DFT results

r²SCAN+rVV10 shifted to the HSE06 gap run on RbGdMgSe3 [Cmcm] finished: refractive index n along [100] at λ = 589 nm = 2.36, b-axis refractive index at 589 nm = 2.22, c-axis refractive index at 589 nm = 2.32
BEEF-vdW run on Zr2NiS4 [Cm], -4.5% uniaxial deformation along [010] finished: strain energy = 18.32 meV/atom, tension-positive uniaxial stress = -6.649 GPa